[MACE-MPA-0 (machine-learned potential)] Ru2Ga3 (I4/mmm), +0.75% uniaxial strain parallel to [100]: volume = 14.3 Å³ per atom
[r2SCANh] LiBe2BO4 (Pc): volume = 6.9 Å³ per atom